compound, space group, case, theory, remark, result, observed
Ag2 Ge1 Te3, Imm2, -, "r2SCAN+rVV10, harmonic, at constant volume", -, "molar heat capacity at constant volume at 298 K (harmonic, r²SCAN) 145.2 J/(mol K)", -
Mn3 Sc2 W1, C2/m, -, DFT (r2SCAN), -, ΔE_hull 110 meV per atom; crystal binding energy relative to isolated atoms 4.28 eV atom⁻¹; DOS at the Fermi level 0.91 per eV per atom; band value of the electronic specific heat coefficient 12.84 mJ/(mol K²); density 7.24 g/cc; DFT+SOC formation energy 0.009 eV atom⁻¹, -
Al3 Cu2 Ir1 Sc3, P-62m, -, DFT (r2SCAN), -, ΔE_hull 56 meV per atom; crystal binding energy relative to isolated atoms 4.84 eV atom⁻¹; DOS at the Fermi level 0.77 per eV per atom; band value of the electronic specific heat coefficient 16.38 mJ/(mol K²); density 5.82 g/cc; DFT+SOC formation energy -0.642 eV atom⁻¹, -
Ag1 Al4 La2 Pd3, P-4m2, -, DFT (r2SCAN), -, ΔE_hull 40 meV per atom; crystal binding energy relative to isolated atoms 4.50 eV atom⁻¹; DOS at the Fermi level 0.70 per eV per atom; band value of the electronic specific heat coefficient 16.6 mJ/(mol K²); density 6.71 g/cc, -
SrFeNb2N4, Cmcm, -, DFT (r2SCAN), -, ΔE_hull 53 meV per atom; crystal binding energy relative to isolated atoms 5.80 eV atom⁻¹; DOS at the Fermi level 0.22 per eV per atom; band value of the electronic specific heat coefficient 4.16 mJ/(mol K²); density 6.74 g/cc, -
melt-quenched amorphous 77.9SnO2-19.5MgO-2.6Ga2O3 (mol%), -, -, r2SCAN+rVV10, a learned potential made the glass, vibrational entropy at 300 K 2.31 k_B per atom; ZPE 69.3 meV per atom, -
Ti3Co5Al2, P4/mmm, +1.2% biaxial strain in the (001) plane, PBEsol+DMFT, -, electronic specific heat coefficient 35.35 mJ/(mol K²), -
Pt1 Rh1 Ru4, C2/m, -, DFT (r2SCAN), -, ΔE_hull 53 meV per atom; crystal binding energy relative to isolated atoms 6.02 eV atom⁻¹; DOS at the Fermi level 0.92 per eV per atom; band value of the electronic specific heat coefficient 13.08 mJ/(mol K²); density 14.04 g/cc; DFT+SOC formation energy 0.032 eV atom⁻¹, -
Co2 N1 Ru1 Zn1, P4/mmm, -, DFT (r2SCAN), -, ΔE_hull 48 meV per atom; crystal binding energy relative to isolated atoms 4.40 eV atom⁻¹; DOS at the Fermi level 0.45 per eV per atom; band value of the electronic specific heat coefficient 5.30 mJ/(mol K²); density 8.93 g/cc, -
As4 Rh6 Zn1, P-6m2, -, DFT (r2SCAN), -, ΔE_hull 76 meV per atom; crystal binding energy relative to isolated atoms 4.60 eV atom⁻¹; DOS at the Fermi level 0.39 per eV per atom; band value of the electronic specific heat coefficient 10.1 mJ/(mol K²); density 9.89 g/cc, -
Co5Ge, Cmmm, -, DFT (r2SCAN), -, C_V at 50 K 27.0 J/(mol K); C_V at 100 K 82.8 J/(mol K); C_V at 200 K 126.6 J/(mol K); C_V at 298 K 138.6 J/(mol K); C_V at 600 K 147.0 J/(mol K); C_V at 1000 K 148.8 J/(mol K), -
Al1 Ba4 Sb4, P42/nmc, -, r2SCAN+rVV10, -, ΔE_hull 53 meV per atom; crystal binding energy relative to isolated atoms 3.75 eV atom⁻¹; DOS at the Fermi level 0.68 per eV per atom; band value of the electronic specific heat coefficient 14.40 mJ/(mol K²); density 4.96 g/cc; DFT+SOC formation energy -1.111 eV atom⁻¹, -
Dy5Ir4Si10, P4/mbm, -, DFT (r2SCAN), 4f levels left out, ΔE_hull 30 meV per atom; DOS at the Fermi level 0.35 per eV per atom; band value of the electronic specific heat coefficient 15.6 mJ/(mol K²); density 9.17 g/cc; DFT+SOC formation energy -0.949 eV atom⁻¹, -
Ir7 Sc4 Si6, Im-3m, -, DFT (r2SCAN), -, ΔE_hull 0.0 meV per atom; crystal binding energy relative to isolated atoms 6.66 eV atom⁻¹; DOS at the Fermi level 0.37 per eV per atom; band value of the electronic specific heat coefficient 15.0 mJ/(mol K²); density 10.89 g/cc; DFT+SOC formation energy -1.114 eV atom⁻¹, -
amorphous Zr67Cu33, -, -, DFT (r2SCAN), a learned potential made the glass, vibrational entropy at 300 K 4.59 k_B per atom; ZPE 25.6 meV per atom, -
β1-Cu3Al, -, -, DFT (r2SCAN), -, phonon entropy at 50 K 14.4 J/(mol K); phonon entropy at 100 K 42.8 J/(mol K); phonon entropy at 200 K 93.6 J/(mol K); phonon entropy at 298 K 128.8 J/(mol K); phonon entropy at 600 K 196.0 J/(mol K); phonon entropy at 1000 K 246.0 J/(mol K), -
Cr2AlC (chromium aluminum carbide), R3m, -, DFT (r2SCAN), -, phonon entropy at 50 K 1.2 J/(mol K); phonon entropy at 100 K 11.2 J/(mol K); phonon entropy at 200 K 41.6 J/(mol K); phonon entropy at 298 K 69.2 J/(mol K); phonon entropy at 600 K 129.6 J/(mol K); phonon entropy at 1000 K 178.4 J/(mol K), -
S1 Se1 Te2 Ti2, P3m1, -, PBEsol+DMFT, -, electronic specific heat coefficient 7.500 mJ/(mol K²), -
Ni1 Zn3, I4/mmm, -, r2SCAN+DMFT at 600 K with a fixed double counting, -, "magnetic-ion character at the poorer band edge in DMFT, set to 0 if gapless or if a wide band determines the gap 0.00 %; electronic heat capacity coefficient by DMFT 2.52 mJ/(mol K²)", -
Cu1 Mg1 P1, P4/nmm, -, DFT (PBEsol), -, entropy at 298.15 K 87.69 J/(mol K), -
half-Heusler YbPtSb, -, -, DFT (r2SCAN), -, ΔE_hull 5 meV per atom; crystal binding energy relative to isolated atoms 4.56 eV atom⁻¹; DOS at the Fermi level 1.65 per eV per atom; band value of the electronic specific heat coefficient 11.67 mJ/(mol K²); density 11.48 g/cc; DFT+SOC formation energy -1.150 eV atom⁻¹, "Sommerfeld coefficient 9000 mJ/(mol K²) (half-Heusler MgAgAs type, single crystal, C/T extrapolated to 0 K, below antiferromagnetic transition, adiabatic heat pulse)"
Ta3WTe2S6, Imm2, -, r2SCAN+rVV10, -, ΔE_hull 74 meV per atom; crystal binding energy relative to isolated atoms 5.64 eV atom⁻¹; DOS at the Fermi level 0.52 per eV per atom; band value of the electronic specific heat coefficient 14.6 mJ/(mol K²); density 7.65 g/cc; DFT+SOC formation energy -0.897 eV atom⁻¹, -
Co1 Ga3 Ge2 La3, P-62m, -, PBEsol+DMFT, -, electronic specific heat coefficient 12.186 mJ/(mol K²), -
Al3 W1 Zr2, R-3m, -, DFT (r2SCAN), -, ΔE_hull 61 meV per atom; crystal binding energy relative to isolated atoms 5.45 eV atom⁻¹; DOS at the Fermi level 0.68 per eV per atom; band value of the electronic specific heat coefficient 9.66 mJ/(mol K²); density 6.92 g/cc; DFT+SOC formation energy -0.424 eV atom⁻¹, -